Simulation summary

Compound & Symmetry & Case & Functional & Remark & Result \\
\hline
Rb3NaAuICl2 & Pm & - & PBEsol & - & lowest ω$_{opt}$(Γ) (< 0 if imaginary) 27.88 cm^-1 \\
InGa7P5As3 & Pm & neutral O interstitial, 32-atom cell, from the pure elements & LDA & doubtful: it includes the strain energy of another functional's geometry & ΔE$_f$ -1.55 eV \\
CrFeNiO$_4$ & P4$_1$22, No. 91 & - & r²SCAN+U & - & ΔE$_{hull}$ 0.0 meV per atom; calculated density 5.33 g/cm^3 \\
V$_2$O$_3$F$_3$ & P1, No. 1 & - & r²SCAN+U & - & elastic tensor component C$_{44}$ 55.0 GPa; elastic tensor component C$_{55}$ 44.9 GPa; elastic tensor component C$_{66}$ 42.5 GPa; elastic tensor component C$_{14}$ 23.8 GPa; elastic tensor component C$_{15}$ -20.9 GPa; elastic tensor component C$_{16}$ -12.9 GPa \\